PBEsol with the coupling to phonons run on Zr4CuSi in I422, tetragonal finished: linear specific heat coefficient = 21.64 mJ/(mol K²)
PBEsol with the coupling to phonons run on Sr2ZnSi3 in Imm2, orthorhombic finished: linear specific heat coefficient = 6.58 mJ/(mol K²)
PBEsol with the coupling to phonons run on Ni5GaP in P4/mmm finished: linear specific heat coefficient = 2.62 mJ/(mol K²)
PBEsol with the coupling to phonons run on InTaS2 in P-6m2, hexagonal finished: linear specific heat coefficient = 4.55 mJ/(mol K²)
PBEsol with the coupling to phonons run on Ir2Pt7B in P-6m2, hexagonal finished: linear specific heat coefficient = 52.90 mJ/(mol K²)
PBEsol with the coupling to phonons run on MoReAl2Ge2 in P4mm, tetragonal finished: linear specific heat coefficient = 5.15 mJ/(mol K²)
PBEsol with the coupling to phonons run on Pt5PbGe in P4/mmm, tetragonal finished: linear specific heat coefficient = 2.22 mJ/(mol K²)
PBEsol with the coupling to phonons run on Li3Cu2Be in C2/m, monoclinic finished: linear specific heat coefficient = 6.82 mJ/(mol K²)
PBEsol with the coupling to phonons run on SiB4P3 in P-43m, cubic finished: linear specific heat coefficient = 8.20 mJ/(mol K²)
PBEsol with the coupling to phonons run on actinium dihydride (AcH2) in Fm-3m, cubic finished: linear specific heat coefficient = 2.59 mJ/(mol K²)
PBEsol with the coupling to phonons run on Hf3Te2 in I4/mmm finished: linear specific heat coefficient = 6.78 mJ/(mol K²)
PBEsol with the coupling to phonons run on Y2AsI2 in P-3m1, trigonal finished: linear specific heat coefficient = 3.97 mJ/(mol K²)
PBEsol with the coupling to phonons run on L21 Cu2HfAl finished: linear specific heat coefficient = 3.83 mJ/(mol K²)
PBEsol with the coupling to phonons run on NaPd3H2 in Cmmm, orthorhombic finished: linear specific heat coefficient = 4.23 mJ/(mol K²)
PBEsol with the coupling to phonons run on PdBeAs in F-43m, cubic finished: linear specific heat coefficient = 5.03 mJ/(mol K²)
PBEsol with the coupling to phonons run on LuGa2 in Imma finished: linear specific heat coefficient = 4.45 mJ/(mol K²)
PBEsol with the coupling to phonons run on Hf2Hg in I4/mmm, tetragonal finished: linear specific heat coefficient = 12.42 mJ/(mol K²)
PBEsol with the coupling to phonons run on FeB-type YNi finished: linear specific heat coefficient = 5.64 mJ/(mol K²)
PBEsol with the coupling to phonons run on Mg2In in P-62m, hexagonal finished: linear specific heat coefficient = 3.79 mJ/(mol K²)
PBEsol with the coupling to phonons run on Li2MoAgB4 in P-6m2 finished: linear specific heat coefficient = 6.67 mJ/(mol K²)
PBEsol with the coupling to phonons run on ScZrN in R3m, rhombohedral finished: linear specific heat coefficient = 3.80 mJ/(mol K²)
PBEsol with the coupling to phonons run on Ac3Th in P4/mmm finished: linear specific heat coefficient = 40.68 mJ/(mol K²)
PBEsol with the coupling to phonons run on ReTc3 in P63/mmc, hexagonal finished: linear specific heat coefficient = 15.31 mJ/(mol K²)
PBEsol with the coupling to phonons run on BaZn2 in P6/mmm, hexagonal finished: linear specific heat coefficient = 7.88 mJ/(mol K²)